Simulation summary

[DFT-PBEsol] NaH (space group Fm-3m): cell volume = 110.3 Å³, number of formula units Z = 4
[DFT-r2SCAN] AgAl3Ni2 (space group #123): cell volume = 79.27 Å³, number of atoms in the cell = 6
[DFT-r2SCAN] CaLu2O4 (space group #227): unit cell volume = 837.8 Å³, number of formula units Z = 8, volume per atom = 14.96 Å³
[B1WC] HgS2Sn (space group #164): cell volume V = 101.2 Å³, number of atoms in the cell = 4
[DFT-r2SCAN] SrCuO2 (space group Cmcm): volume of the unit cell = 215.7 Å³, number of atoms in the cell = 16
[SOGGA] As2SbTe6Tl3 (space group #12): volume of the unit cell (24 atoms) = 714.6 Å³
[DFT-r2SCAN] ordered GaSb0.125As0.875 (space group #216): unit cell volume (64 atoms) = 1503 Å³
[DFT-r2SCAN] Ge2KN3 (space group #36): unit cell volume = 313.2 Å³, number of atoms in the cell = 24, volume per atom = 13.05 Å³
[SevenNet-0 (machine-learned potential)] BC3CoSc3 (space group #8): conventional cell volume (Z = 2) = 185.4 Å³
[MACE-MPA-0 (machine-learned potential)] CdMgSe3Zn (space group #156): volume of the unit cell = 162.1 Å³, number of formula units Z = 1, volume per atom = 27.01 Å³
[r2SCAN+SOC] Al3Mo2Pt2Ti (space group #99): volume of the unit cell (Z = 1) = 120.6 Å³
[r2SCAN+D4] Lu2CI2 (space group R-3m): unit cell volume (hexagonal axes, Z = 3) = 383.9 Å³, volume per atom = 25.59 Å³
[DFT-r2SCAN] Nb3Mo2Ru (space group P4/mmm): volume of the unit cell = 98.40 Å³, number of formula units Z = 1, volume per atom = 16.40 Å³
[DFT-r2SCAN] CaH2O2 (space group #164): conventional cell volume = 53.65 Å³, number of atoms in the cell = 5
[r2SCAN+D3(BJ)] GeSbSe3 (space group #148): cell volume V (hexagonal axes) = 802.4 Å³, number of formula units Z = 6, volume per atom = 26.75 Å³
[DFT-PBEsol] Al4NP3 (space group #215): unit cell volume = 138.9 Å³, number of formula units Z = 1
[r2SCAN+rVV10] AgNO3·H2O (space group #5): unit cell volume = 339.5 Å³, number of atoms in the cell = 32
[DFT-r2SCAN] BTaO4 (space group I41/amd): cell volume = 212.3 Å³, number of atoms in the cell = 24
[PET-MAD-S 1.6 (machine-learned potential)] O2PbSTi (space group #99): volume of the unit cell = 83.36 Å³, number of atoms in the cell = 5
[rev-vdW-DF2] Br4CdSn (space group #12): unit cell volume (12 atoms) = 380.2 Å³
[DFT-r2SCAN] LiO6TaW (space group #146): unit cell volume (hexagonal axes, 27 atoms) = 312.1 Å³, volume per atom = 11.56 Å³
[optB88-vdW] S4VW (space group #35): volume of the conventional unit cell = 217.8 Å³, number of formula units Z = 2
[DFT (LDA)] Bi2Sb4Se2Te7 (space group #12): unit cell volume = 924.8 Å³, number of formula units Z = 2
[PET-MAD-S 1.6 (machine-learned potential)] As2Ga3P (space group #156): unit-cell volume (Z = 1) = 131.5 Å³